DFT results

With r2SCAN + SOC, we obtain for K7O2BrCl2 [I4/mmm] a r2SCAN-calculated gap including spin-orbit effects of 1.33 eV. With r2SCAN + SOC, we obtain for n-type carriers in elpasolite K2NaScF6 (remark: The electrons are so heavy that they may hop rather than move in bands, which the calculation assumes) a Seebeck coefficient (1e+18 cm⁻³ doping, 600 K) of -915 μV K⁻¹, a Seebeck coefficient (1e+19 cm⁻³ doping, 600 K) of -717 μV K⁻¹, a Seebeck coefficient (1e+20 cm⁻³ doping, 600 K) of -518 μV K⁻¹ and a Seebeck coefficient (1e+21 cm⁻³ doping, 600 K) of -320 μV K⁻¹. Calculations on BaPtBi [P-6m2] with DFT (r2SCAN) yield a magnetization M of 0.0 μB per atom. Calculations on YBiO2I2 [P4mm] with rVV10 yield a lowest zone-center optical phonon frequency (negative if imaginary) of 48.14 cm-1. Calculations on Ca2AuGa12 [P4/mmm] with DFT (r2SCAN) yield a 5d orbital population per Au atom (occupied states) of 9.4, a barycentre of the filled part of the Au 5d band referenced to the Fermi energy of -6.13 eV, a 4s orbital population per Ga atom (occupied states) of 1.1, a barycentre of the filled part of the Ga 4s band referenced to the Fermi energy of -6.85 eV, a 4p orbital population per Ga atom (occupied states) of 2.2 and a barycentre of the filled part of the Ga 4p band referenced to the Fermi energy of -3.76 eV. Calculations on Ca3Ru2Ge4 [C2/m] with DFT (r2SCAN) yield a Ca 3d PDOS at E_F (states/eV/Ca atom) of 0.27, a Ru 4d PDOS at E_F (states/eV/Ru atom) of 0.70, a Ge 4s PDOS at E_F (states/eV/Ge atom) of 0.048 and a Ge 4p PDOS at E_F (states/eV/Ge atom) of 0.29. Calculations on AuAg5Sn6 [P-3m1] with PET-OMat-S (machine-learned potential) (remark: without LO-TO splitting) yield a highest optical phonon frequency at Γ of 164 cm-1. With the study of a defect (r2SCAN, against HSE06's band edges), we obtain for carbon on the nitrogen site (C_N) in HfNH [Pnma] a defect formation energy E_f (E_F at midgap, most favorable chemical potentials) of 1.22 eV. With r2SCAN+rVV10, we obtain for Ba2RuCuN [P4/mmm] a mean atomic volume of 24 Å3/atom. Calculations on Ca4GeS5 [I4] with r2SCAN + SOC yield a r2SCAN-calculated gap including spin-orbit effects of 2.46 eV. Calculations on NiPt3Zn [C2/m] with DFT (r2SCAN) yield a magnetization M of 0.2 μB per atom. Calculations on YCu5 (10-10)/1T'-MoTe2 (001) with r2SCAN+rVV10 yield a work of interfacial separation of 1.43 J/m², a smallest cross-interface atomic separation of 2.52 Å and a work function difference (film minus the substrate) of -1.29 eV.